Crystal & Space group & Theory & K0 [GPa] \\
\hline
SrNi2Cd & R-3m & PBEsol & 62 \\
ordered Ta1.5Nb0.5Mn & No. 123 & r2SCAN & 225 \\
KAu3Cd2 & No. 63 & r2SCAN & 46 \\
CsCrV2O7 & No. 13 & r2SCAN+U & 69 \\